Calculated properties

r2SCAN predicts that cubic GdMg2Ag (Fm-3m, no. 225) has an occupation n_5d per Gd atom of 3.2, a barycentre of the filled part of the Gd 5d band referenced to the Fermi energy of -1.39 eV, an occupation n_4f per Gd atom of 7.0, a barycentre of the filled part of the Gd 4f band referenced to the Fermi energy of -5.70 eV, an occupation n_4d per Ag atom of 9.8 and a barycentre of the filled part of the Ag 4d band referenced to the Fermi energy of -4.72 eV.

r2SCAN predicts that orthorhombic Ba3Ga2Sn2 (Immm, no. 71) has an occupation n_5p per Ba atom of 6.0, a barycentre of the filled part of the Ba 5p band referenced to the Fermi energy of -14.12 eV, an occupation n_4s per Ga atom of 1.2, a barycentre of the filled part of the Ga 4s band referenced to the Fermi energy of -6.50 eV, an occupation n_4p per Ga atom of 2.6 and a barycentre of the filled part of the Ga 4p band referenced to the Fermi energy of -2.50 eV.

r2SCAN gives orthorhombic Sc3IrGaAl2Ge2 (Amm2, no. 38) an occupation n_4p per Ge atom of 3.2 and a barycentre of the filled part of the Ge 4p band referenced to the Fermi energy of -3.51 eV.

r2SCAN gives monoclinic Cs2K2PuO6 (C2/m, no. 12) an occupation n_5f per Pu atom of 4.7, a plutonium 5f band centre (filled states only, valence band top at zero) of -2.01 eV, an occupation n_2p per O atom of 4.7 and an oxygen 2p band centre (filled states only, valence band top at zero) of -1.60 eV.

r2SCAN predicts that rhombohedral La3Ni7Ga2 (R-3m, no. 166) has an occupation n_5d per La atom of 2.5, a barycentre of the filled part of the La 5d band referenced to the Fermi energy of -2.59 eV, an occupation n_4f per La atom of 0.2, a barycentre of the filled part of the La 4f band referenced to the Fermi energy of -1.77 eV, an occupation n_3d per Ni atom of 8.8 and a barycentre of the filled part of the Ni 3d band referenced to the Fermi energy of -1.92 eV.

r2SCAN+rVV10 predicts that trigonal Mn5Te8 (P-3m1, no. 164) has an occupation n_3d per Mn atom of 5.5, a barycentre of the filled part of the Mn 3d band referenced to the Fermi energy of -3.64 eV, an occupation n_5s per Te atom of 1.9, a barycentre of the filled part of the Te 5s band referenced to the Fermi energy of -11.44 eV, an occupation n_5p per Te atom of 4.5 and a barycentre of the filled part of the Te 5p band referenced to the Fermi energy of -3.02 eV.

r2SCAN gives tetragonal Sr2AgAu3Ga4 (P-4m2, no. 115) an occupation n_4p per Ga atom of 2.5 and a barycentre of the filled part of the Ga 4p band referenced to the Fermi energy of -2.83 eV.

r2SCAN predicts that Mn3Sn2 (Pnma) has an occupation n_3d per Mn atom of 5.7, a barycentre of the filled part of the Mn 3d band referenced to the Fermi energy of -2.86 eV, an occupation n_5s per Sn atom of 1.5, a barycentre of the filled part of the Sn 5s band referenced to the Fermi energy of -7.92 eV, an occupation n_5p per Sn atom of 3.2 and a barycentre of the filled part of the Sn 5p band referenced to the Fermi energy of -3.24 eV.

r2SCAN predicts that tetragonal CoRhIr2 (I4/mmm, no. 139) has an occupation n_3d per Co atom of 7.6, a barycentre of the filled part of the Co 3d band referenced to the Fermi energy of -2.96 eV, an occupation n_4d per Rh atom of 8.2, a barycentre of the filled part of the Rh 4d band referenced to the Fermi energy of -3.33 eV, an occupation n_5d per Ir atom of 7.9 and a barycentre of the filled part of the Ir 5d band referenced to the Fermi energy of -3.59 eV.

r2SCAN predicts that orthorhombic Ta3Mo (Immm, no. 71) has an occupation n_5d per Ta atom of 4.0, a barycentre of the filled part of the Ta 5d band referenced to the Fermi energy of -1.95 eV, an occupation n_4d per Mo atom of 5.4 and a barycentre of the filled part of the Mo 4d band referenced to the Fermi energy of -1.99 eV.

r2SCAN predicts that CuPH2Se4 (P1) has an occupation n_3d per Cu atom of 9.8, a copper 3d band centre (filled states only, valence band top at zero) of -1.63 eV, an occupation n_3p per P atom of 3.0, an occupation n_1s per H atom of 0.7, a hydrogen 1s band centre (filled states only, valence band top at zero) of -5.80 eV and an occupation n_4p per Se atom of 4.4.

r2SCAN+rVV10 predicts that monoclinic Na2U2PuSe6 (C2/m, no. 12) has an occupation n_4p per Se atom of 4.6 and a selenium 4p band centre (filled states only, valence band top at zero) of -3.04 eV.

r2SCAN gives Ca3Pd2Si4 (C2/m) an occupation n_4d per Pd atom of 9.4, a barycentre of the filled part of the Pd 4d band referenced to the Fermi energy of -3.69 eV, an occupation n_3p per Si atom of 3.3 and a barycentre of the filled part of the Si 3p band referenced to the Fermi energy of -2.81 eV.

r2SCAN predicts that orthorhombic Ag2PdCl2F2 (Cmce, no. 64) has an occupation n_2p per F atom of 5.6 and a fluorine 2p band centre (filled states only, valence band top at zero) of -4.64 eV.

r2SCAN predicts that monoclinic La2ZnO4 (C2/m, no. 12) has an occupation n_5d per La atom of 1.2, a lanthanum 5d band centre (filled states only, valence band top at zero) of -1.98 eV, an occupation n_4f per La atom of 0.2, a lanthanum 4f band centre (filled states only, valence band top at zero) of -1.05 eV, an occupation n_3d per Zn atom of 9.9 and a zinc 3d band centre (filled states only, valence band top at zero) of -5.11 eV.

r2SCAN+rVV10 predicts that monoclinic Sn3TeSeS (P2_1/m, no. 11) has an occupation n_5s per Sn atom of 1.8, a tin 5s band centre (filled states only, valence band top at zero) of -6.10 eV, an occupation n_5p per Sn atom of 1.9, an occupation n_5s per Te atom of 1.8, a tellurium 5s band centre (filled states only, valence band top at zero) of -11.03 eV and an occupation n_5p per Te atom of 4.4.